Calculated properties

Q: What does PET-OMat-S (machine-learned potential) give for NbPtCo2 (space group Amm2)?
A: The unit cell volume (16 atoms) is 216.1 Å³.

Task: estimate the HSEsol result for SnCd8Be7Ge16P32 (space group I-4, no. 82).
Answer: volume of the unit cell (Z = 2) 2533 Å³

Q: What does DFT (PBEsol) give for CdSr3O4 (space group Pm-3m, no. 221)?
A: The unit cell volume is 127.6 Å³, the number of atoms in the cell is 8 and the volume per atom is 15.95 Å³.

Task: estimate the PET-MAD-S 1.6 (machine-learned potential) result for TiMo2Si6 (space group C222).
Answer: unit cell volume (Z = 2) 240.9 Å³

Task: estimate the WC result for SnCaSe2 (space group P4/mmm, no. 123).
Answer: volume of the conventional unit cell (Z = 1) 103.9 Å³ and volume per atom 25.97 Å³

Q: What does r2SCAN+rVV10 give for LiMg2CdAlS5 (space group C2)?
A: The unit cell volume (Z = 4) is 870.0 Å³.

Task: estimate the DFT (r2SCAN) result for CuBe2AlTe4 (space group I-4).
Answer: volume of the unit cell 398.4 Å³ and number of formula units Z 2

Task: estimate the r2SCAN+rVV10 result for Ag4NaP2 (space group Cmmm, no. 65).
Answer: cell volume V (Z = 2) 249.3 Å³